BaC₄O₄(112) surface (I4/mcm), top layer O, then CO₂, from the bulk band edges
functional: DFT-r2SCAN
surface electron affinity (EA): 2.76 eV

HfCuSi (hafnium copper silicide) (Pnma)
functional: the RPA on a reaction (on r2SCAN's orbitals)
energy released on reaction with solid S (RPA): 1.93 eV per S atom